TiMnGe (space group P-62m) was studied in DFT-r2SCAN, where its energy above hull (E<sub>hull</sub>) equals 0.0 meV atom⁻¹, its cohesive energy E<sub>c</sub> equals 4.51 eV atom⁻¹, its Fermi-level density of states equals 0.36 per eV per atom, its bare electronic specific heat coefficient γ equals 2.52 mJ/(mol K²) and its density ρ equals 6.37 g/cm3.
Sb<sub>8</sub>S<sub>3</sub> (space group R-3m) was studied in r2SCAN+rVV10, where its energy above hull (E<sub>hull</sub>) equals 59 meV atom⁻¹, its cohesive energy E<sub>c</sub> equals 2.96 eV atom⁻¹, its Fermi-level density of states equals 0.05 per eV per atom, its bare electronic specific heat coefficient γ equals 1.4 mJ/(mol K²), its density ρ equals 5.80 g/cm3 and its SOC-corrected formation energy equals -0.082 eV atom⁻¹.
Within r2SCAN+rVV10, BaTeS3 (space group Pnma) is found to have a ρ(300 K) of 4.17 g/cm3, a B<sub>static</sub> of 31 GPa, a B(0 K) of 30 GPa, a B(300 K) of 28 GPa, an isobaric heat capacity at 300 K of 119.5 J/(mol K) and a specific heat (300 K) of 0.331 J/(g K).
AgMg<sub>2</sub>GaSe<sub>4</sub> (space group Pmn2<sub>1</sub>) was studied in a learned potential, harmonic, at constant volume, without any electrons' part, on a structure that the potential relaxed and DFT didn't, where its MLIP harmonic C<sub>V</sub>(298 K) equals 185.6 J/(mol K).
Within DFT-r2SCAN, La2Rh2In (space group P4/mbm) is found to have a constant-volume heat capacity (Cv, 50 K) of 80.0 J/(mol K), a constant-volume heat capacity (Cv, 100 K) of 110.0 J/(mol K), a constant-volume heat capacity (Cv, 200 K) of 121.0 J/(mol K), a constant-volume heat capacity (Cv, 298 K) of 123.0 J/(mol K), a constant-volume heat capacity (Cv, 600 K) of 124.5 J/(mol K) and a constant-volume heat capacity (Cv, 1000 K) of 124.5 J/(mol K).
Within DFT-r2SCAN, Rh4Ir4Pt5 (space group I4/m) is found to have an energy above hull (E<sub>hull</sub>) of 20 meV atom⁻¹, a cohesive energy E<sub>c</sub> of 6.06 eV atom⁻¹, a Fermi-level density of states of 1.24 per eV per atom, a bare electronic specific heat coefficient γ of 38.0 mJ/(mol K²), a density ρ of 19.05 g/cm3 and a SOC-corrected formation energy of -0.017 eV atom⁻¹.
Within DFT-r2SCAN, Mn<sub>3</sub>Co (space group P4/mmm) is found to have an energy above hull (E<sub>hull</sub>) of 73 meV atom⁻¹, a cohesive energy E<sub>c</sub> of 3.70 eV atom⁻¹, a Fermi-level density of states of 0.67 per eV per atom, a bare electronic specific heat coefficient γ of 6.32 mJ/(mol K²) and a density ρ of 7.19 g/cm3.
Ba<sub>2</sub>Au<sub>17</sub> (space group R-3m) was studied in DFT-r2SCAN, where its energy above hull (E<sub>hull</sub>) equals 0.0 meV atom⁻¹, its cohesive energy E<sub>c</sub> equals 3.59 eV atom⁻¹, its Fermi-level density of states equals 0.18 per eV per atom, its bare electronic specific heat coefficient γ equals 8.2 mJ/(mol K²), its density ρ equals 15.52 g/cm3 and its SOC-corrected formation energy equals -0.309 eV atom⁻¹.
Within DFT-r2SCAN, monoclinic erbium orthoniobate (ErNbO4) is found to have an entropy of lattice vibrations at 50 K of 7.2 J/(mol K), an entropy of lattice vibrations at 100 K of 29.4 J/(mol K), an entropy of lattice vibrations at 200 K of 77.4 J/(mol K), an entropy of lattice vibrations at 298 K of 118.2 J/(mol K), an entropy of lattice vibrations at 600 K of 207.0 J/(mol K) and an entropy of lattice vibrations at 1000 K of 279.6 J/(mol K).
Within PBEsol+DMFT, V2Ir3Sn (space group P4/mmm) is found to have a Sommerfeld coefficient γ of 15.426 mJ/(mol K²).
Within DFT-r2SCAN, MgCu3 (space group P63/mmc) is found to have an energy above hull (E<sub>hull</sub>) of 57 meV atom⁻¹, a cohesive energy E<sub>c</sub> of 3.39 eV atom⁻¹, a Fermi-level density of states of 0.25 per eV per atom, a bare electronic specific heat coefficient γ of 2.32 mJ/(mol K²) and a density ρ of 6.87 g/cm3.
Within r2SCAN+rVV10, ThPu2Se3 (space group C2/m) is found to have an energy above hull (E<sub>hull</sub>) of 10 meV atom⁻¹, a cohesive energy E<sub>c</sub> of 5.50 eV atom⁻¹, a Fermi-level density of states of 0.62 per eV per atom, a bare electronic specific heat coefficient γ of 8.76 mJ/(mol K²), a density ρ of 10.46 g/cm3 and a SOC-corrected formation energy of -1.811 eV atom⁻¹.
YRh<sub>2</sub>Si<sub>2</sub> (space group I4/mmm) was studied in DFT-r2SCAN, where its entropy of lattice vibrations at 50 K equals 7.5 J/(mol K), its entropy of lattice vibrations at 100 K equals 34.5 J/(mol K), its entropy of lattice vibrations at 200 K equals 89.5 J/(mol K), its entropy of lattice vibrations at 298 K equals 131.5 J/(mol K), its entropy of lattice vibrations at 600 K equals 213.0 J/(mol K) and its entropy of lattice vibrations at 1000 K equals 275.5 J/(mol K).
LiMg<sub>4</sub>PdAu<sub>2</sub> (space group R-3m) was studied in DFT-r2SCAN, where its energy above hull (E<sub>hull</sub>) equals 0.0 meV atom⁻¹, its cohesive energy E<sub>c</sub> equals 3.01 eV atom⁻¹, its Fermi-level density of states equals 0.28 per eV per atom, its bare electronic specific heat coefficient γ equals 5.36 mJ/(mol K²), its density ρ equals 7.39 g/cm3 and its SOC-corrected formation energy equals -0.603 eV atom⁻¹.
HfTiIrAl<sub>8</sub> (space group I4/mmm) was studied in PBEsol+DMFT, where its Sommerfeld coefficient γ equals 12.17 mJ/(mol K²).
LaRhAsO (space group P4/nmm) was studied in DFT-r2SCAN, where its energy above hull (E<sub>hull</sub>) equals 0.0 meV atom⁻¹, its cohesive energy E<sub>c</sub> equals 5.94 eV atom⁻¹, its Fermi-level density of states equals 0.38 per eV per atom, its bare electronic specific heat coefficient γ equals 3.60 mJ/(mol K²) and its density ρ equals 7.56 g/cm3.